DFT results

formula	symmetry	method	density of states at the Fermi level [per eV per atom]
V3Ge5	Pnna	r2SCAN meta-GGA	0.41
Ga3InNb12	Pmmm, no. 47	r2SCAN meta-GGA	1.37
Ba6In2N	Fm-3m	r2SCAN meta-GGA	0.65
Cu2PtLa5	I4/mcm, no. 140	r2SCAN meta-GGA	0.79
FeBiSbO6	P312, no. 149	r2SCAN+U	0.14
AlZr4C2P	P-6m2, no. 187	r2SCAN meta-GGA	0.40
Bi3Sr4Ba2O2	I4/mmm, no. 139	r2SCAN+rVV10	0.49
Sn2RhNi	Pmc2_1, no. 26	r2SCAN meta-GGA	0.37
Ni15TaSb4	P4/mmm, no. 123	r2SCAN meta-GGA	0.68
Y2Rh2Ge	C2/c	r2SCAN meta-GGA	0.65
VK2CsBr8	P2/m, no. 10	r2SCAN+rVV10	0.15
Ti2Se3	R-3, no. 148	r2SCAN meta-GGA	0.51
Zr6CoRh2	Amm2	r2SCAN meta-GGA	0.84
Sc12Co6Sb	Im-3	r2SCAN meta-GGA	0.50
L12 InZr3	-	r2SCAN meta-GGA	0.70
V2Mn2Ga	I4mm	r2SCAN meta-GGA	0.29